{"formula": "Zr2Cu", "sg": "I4/mmm", "xc": "DFT-r2SCAN", "London penetration depth without defects in r2SCAN, with any correction for spin-orbit coupling [nm]": 63, "coherence length without defects in r2SCAN, with any correction for spin-orbit coupling [nm]": 727, "product of λ and the phonons' mean square energy in r2SCAN, with any correction for spin-orbit coupling [meV²]": 93, "logarithmic mean energy of the phonons that couple [meV]": 9.7}